We ran HSE06 on CuGeAsSe [R3m] and found that its calculated band-gap energy is 0.00 eV. When Hf₃In [I4/mmm] is calculated with r2SCAN, the indium electric field gradient (Vzz) is 2.79 ×10²¹ V/m², the EFG asymmetry parameter η at the In site is 0.00, the size of the In NMR quadrupolar coupling CQ is 52.1 MHz and the position of the highest-frequency peak in the indium NQR spectrum is 8.69 MHz. We ran r2SCAN on Ba₃PbBi₄O₁₂ [P1] and found that its formation energy per atom is -1.77 eV/atom. We ran r2SCAN on Sc₃AsN [Cmcm] and found that its interband part of Im ε(ω) at a photon energy of 3 eV is 10 and its interband part of Im ε(ω) at a photon energy of 5 eV is 8.8.